Calculated properties

crystal, space group, method, result
LiNiAlF6, P4_2nm, r2SCAN+U, lithium electric field gradient (Vzz) 0.056 ×10²¹ V/m²; EFG asymmetry (Li) 0.53; Li quadrupolar coupling constant CQ (absolute value) 0.054 MHz; Li NQR frequency ν_NQR (highest line) 0.028 MHz; nickel electric field gradient (Vzz) -0.78 ×10²¹ V/m²; EFG asymmetry (Ni) 0.49
Ta5Re, P4/mmm, DFT-PBEsol, electronic DOS in a window of about ±0.2 eV centered on the Fermi energy 0.824 states/eV per atom; isotropic shear modulus μ (Hill approximation) 94.33 GPa; aggregate Young's modulus Y (VRH) 249.4 GPa; elastic constant C11 363.8 GPa; elastic constant C12 172.0 GPa; elastic constant C13 178.7 GPa